Computed values

When AlIn2MgBa (I-4m2) is calculated with r²SCAN, the formation energy is -0.4 eV per atom. We ran HSE on CoSrOSe (P63mc) and found that its calculated band gap is 3.2 eV. When the Ba3RbO2(100) surface (Cmcm) is calculated with r²SCAN, the work function is 2.2 eV. When a 3C-Ag (110) contact on double perovskite Ca3WO6 (10-1), coincidence cell 2 is calculated with r2SCAN+rVV10 with HSE06 band edges (remark: this method failed a lab check: a barrier's change between two metals on one substrate), the electron barrier is 1.17 eV and the hole barrier is 3.45 eV.